DFT results

r2SCAN meta-GGA run on La4Ge2As (space group I-42d) finished: modulus of the germanium nuclear quadrupole coupling e²Qq/h = 17.8 MHz, maximum germanium nuclear quadrupole resonance (NQR) frequency = 2.95 MHz, principal component of the electric field gradient at the arsenic site = 6.39 ×10²¹ V/m², EFG asymmetry parameter η at the As site = 0.00, modulus of the arsenic nuclear quadrupole coupling e²Qq/h = 48.0 MHz, maximum arsenic nuclear quadrupole resonance (NQR) frequency = 24.0 MHz
r2SCAN meta-GGA run on NaCuCd2F8 (space group Cmmm, #65) finished: modulus of the copper nuclear quadrupole coupling e²Qq/h = 16.3 MHz, maximum copper nuclear quadrupole resonance (NQR) frequency = 8.15 MHz, principal component of the electric field gradient at the cadmium site = -3.48 ×10²¹ V/m², EFG asymmetry parameter η at the Cd site = 0.32
r2SCAN meta-GGA run on ordered Ba0.2Ca0.8 (space group I4/m, #87) finished: modulus of the calcium nuclear quadrupole coupling e²Qq/h = 0.592 MHz, maximum calcium nuclear quadrupole resonance (NQR) frequency = 0.121 MHz
r²SCAN+rVV10 run on BiCrSe3 (space group P21/m, #11) finished: modulus of the chromium nuclear quadrupole coupling e²Qq/h = 2.49 MHz, maximum chromium nuclear quadrupole resonance (NQR) frequency = 1.37 MHz
r2SCAN meta-GGA run on Ti3Cu2In2 (space group Cmmm, #65) finished: modulus of the indium nuclear quadrupole coupling e²Qq/h = 199 MHz, maximum indium nuclear quadrupole resonance (NQR) frequency = 31.3 MHz
r²SCAN+rVV10 run on sulphuryl chloride (space group Fdd2, #43) finished: modulus of the chlorine nuclear quadrupole coupling e²Qq/h = 74.9 MHz, maximum chlorine nuclear quadrupole resonance (NQR) frequency = 37.5 MHz, principal component of the electric field gradient at the oxygen site = 11.8 ×10²¹ V/m², EFG asymmetry parameter η at the O site = 0.14, modulus of the oxygen nuclear quadrupole coupling e²Qq/h = 7.31 MHz, maximum oxygen nuclear quadrupole resonance (NQR) frequency = 2.18 MHz
r2SCAN meta-GGA run on BaSrPuN3 (space group C2/c, #15) finished: modulus of the strontium nuclear quadrupole coupling e²Qq/h = 62.9 MHz, maximum strontium nuclear quadrupole resonance (NQR) frequency = 10.5 MHz
r2SCAN meta-GGA run on BaGa2Al4 (space group Cmmm) finished: modulus of the gallium nuclear quadrupole coupling e²Qq/h = 20.9 MHz, maximum gallium nuclear quadrupole resonance (NQR) frequency = 10.4 MHz